First-principles data

compound & space group & theory & average phonon frequency of the Y atoms [cm-1] & average phonon frequency of the C atoms [cm-1] & average phonon frequency of the Br atoms [cm-1] \\
\hline
rhombohedral Br2 C1 Y2 & #166 & r2SCAN+rVV10 & 164 & 409 & 122 \\